| crystal | functional | W_sep [J m⁻²] | closest atomic contact across the interface [Å] | contact potential difference Φ(Mg) − Φ(TaAs2) [eV] |
|---|---|---|---|---|
| hexagonal Mg(10-10) on monoclinic TaAs2(10-1), fit 4 | r²SCAN+rVV10 | 1.45 | 2.47 | -1.40 |